First-principles data

crystalline Zr₃TiN₄ deposited on HfO₂, with 7 O/nm² at the interface
functional: r²SCAN
remark: a learned potential made the glass; this method failed its lab check
effective work function (EWF): 4.361 eV

Sn₃Re deposited on ZrO₂
functional: r²SCAN
remark: a learned potential made the glass; this method failed a lab check: effective work function on HfO₂
effective work function (EWF): 4.29 eV

Sc₃W deposited on ZrO₂
functional: r²SCAN
remark: a learned potential made the glass; this method failed a lab check: effective work function on HfO₂
effective work function (EWF): 3.60 eV

Cr3La on amorphous Al2O3
functional: r²SCAN
remark: a learned potential made the glass; this method failed a lab check: effective work function on HfO₂
effective work function (EWF): 3.351 eV

largely disordered BaMo deposited on Al₂O₃
functional: r²SCAN
remark: a learned potential made the glass; this method failed its lab check
effective work function (EWF): 3.150 eV

Cr₃Ta deposited on SiO₂
functional: r²SCAN
remark: a learned potential made the glass
effective work function (EWF): 3.955 eV
metal work function after separation from the dielectric: 4.009 eV
ideal work of separation with unrelaxed surfaces: 2.105 J/m²

AuLu deposited on SiO₂
functional: r²SCAN
remark: a learned potential made the glass
effective work function (EWF): 3.629 eV
metal work function after separation from the dielectric: 3.285 eV

Ru3Mn on amorphous Al2O3
functional: r²SCAN
remark: a learned potential made the glass; this method failed a lab check: effective work function on HfO₂
effective work function (EWF): 4.47 eV